Computed values

orthorhombic WNb6Ta5 (space group Immm) | DFT-r2SCAN | energy above hull: 24 meV/atom | cohesive energy: 7.20 eV/atom | states at Fermi level: 1.20 per eV per atom | unenhanced Sommerfeld coefficient: 34.0 mJ/(mol K²) | density: 12.78 g/cm³ | formation energy with spin-orbit coupling: 0.000 eV/atom
Ba2Rh2Sn2N (space group C2/m) | DFT-r2SCAN | energy above hull: 27 meV/atom | cohesive energy: 4.41 eV/atom | states at Fermi level: 0.57 per eV per atom | unenhanced Sommerfeld coefficient: 9.45 mJ/(mol K²) | density: 6.77 g/cm³ | formation energy with spin-orbit coupling: -0.654 eV/atom
orthorhombic FeMn3V4 (space group Pmmm) | DFT-r2SCAN | energy above hull: 5 meV/atom | cohesive energy: 4.32 eV/atom | states at Fermi level: 0.58 per eV per atom | unenhanced Sommerfeld coefficient: 10.88 mJ/(mol K²) | density: 6.63 g/cm³
orthorhombic Fe2Ba2O5 (space group Imma) | r2SCAN+U | isochoric heat capacity (50 K): 39.6 J/(mol K) | isochoric heat capacity (100 K): 97.2 J/(mol K) | isochoric heat capacity (200 K): 161.1 J/(mol K) | isochoric heat capacity (298 K): 188.1 J/(mol K) | isochoric heat capacity (600 K): 213.3 J/(mol K) | isochoric heat capacity (1000 K): 220.5 J/(mol K)
tetragonal FeSi2 | PBEsol+DMFT | electronic heat capacity coefficient γ: 2.472 mJ/(mol K²)
orthorhombic Cu4Sc3Ge2Si2 (space group Immm) | DFT-r2SCAN | energy above hull: 31 meV/atom | cohesive energy: 4.69 eV/atom | states at Fermi level: 0.21 per eV per atom | unenhanced Sommerfeld coefficient: 5.4 mJ/(mol K²) | density: 5.79 g/cm³
L12 Co3Ti (space group Pm-3m), [111] axis strained uniaxially by +1.5% | PBEsol+DMFT | electronic heat capacity coefficient γ: 23.656 mJ/(mol K²)
tetragonal RhMnHf2 (space group P4/mmm) | PBEsol+DMFT | electronic heat capacity coefficient γ: 2.720 mJ/(mol K²)
tetragonal V2CaO4 (space group I4_1/a) | harmonic phonons (r2SCAN+U, with PBEsol+U's Born charges) | ratio of the lowest phonon gap's upper edge to its lower (1 if there is no gap) by r2SCAN+U: 1 | zero-point energy by r2SCAN+U: 67.4 meV per atom | vibrational entropy at 298 K by r2SCAN+U: 121.1 J/(mol K) | harmonic heat capacity at 298 K by r2SCAN+U: 133.7 J/(mol K)
Ag4Au3Ge (space group Immm) | DFT-r2SCAN | energy above hull: 115 meV/atom | cohesive energy: 3.15 eV/atom | states at Fermi level: 0.30 per eV per atom | unenhanced Sommerfeld coefficient: 5.60 mJ/(mol K²) | density: 12.93 g/cm³ | formation energy with spin-orbit coupling: 0.053 eV/atom
Y5Ni2In4 (space group Pbam) | DFT-r2SCAN | energy above hull: 3 meV/atom | cohesive energy: 4.20 eV/atom | states at Fermi level: 0.61 per eV per atom | unenhanced Sommerfeld coefficient: 15.7 mJ/(mol K²) | density: 6.60 g/cm³
rhombohedral Ni2Y2Se (space group R-3m) | PBEsol+DMFT | electronic heat capacity coefficient γ: 12.765 mJ/(mol K²)
orthorhombic IrPtZr2Si2 (space group Pmn2_1) | PET-OMAD-S (machine-learned potential) | lowest optical phonon at the zone centre (negative if imaginary): 87.44 cm⁻¹ | mean linear thermal expansion coefficient at 300 K: 8.235 10⁻⁶/K | mean Grüneisen parameter at 300 K: 1.941 | heat capacity at constant pressure at 300 K: 137.52 J/(mol K) | entropy at 298.15 K: 177.42 J/(mol K)
orthorhombic BiPd2Cs (space group Pmmn) | r2SCAN+rVV10 | energy above hull: 35 meV/atom | cohesive energy: 3.37 eV/atom | states at Fermi level: 0.56 per eV per atom | unenhanced Sommerfeld coefficient: 5.24 mJ/(mol K²) | density: 7.68 g/cm³ | formation energy with spin-orbit coupling: -0.293 eV/atom
orthorhombic Ti2CaO4 (space group Cmcm) | PBEsol+DMFT | electronic heat capacity coefficient γ: 10.661 mJ/(mol K²)
hexagonal Zn3Cu2Zr (space group P6_3/mmc) | DFT-r2SCAN | energy above hull: 45 meV/atom | cohesive energy: 3.18 eV/atom | states at Fermi level: 0.38 per eV per atom | unenhanced Sommerfeld coefficient: 5.34 mJ/(mol K²) | density: 7.84 g/cm³